DFT results

We ran r2SCAN+rVV10 on SnSbBr (P3m1) and found that its unit cell volume (Z = 1) is 96.67 Å³ and its volume per atom is 32.22 Å³.